Computed values

Within r²SCAN+rVV10, Sr2PtSbN in P4/mmm is found to have a density of states at the Fermi energy including spin-orbit interaction of 0.26 per eV per atom.
Sr2Au3GaGe4 in P-4m2, No. 115 was studied in DFT-r2SCAN, where its density of states at the Fermi energy including spin-orbit interaction equals 0.24 per eV per atom.